Q: What does r²SCAN with spin–orbit coupling give for Tl₂AgPaTe₄ (P2/m, no. 10)?
A: The r2SCAN gap with SOC is 0.12 eV.

Task: estimate the r²SCAN with spin–orbit coupling result for CaHf2WO8 (Cmmm).
Answer: r2SCAN gap with SOC 2.87 eV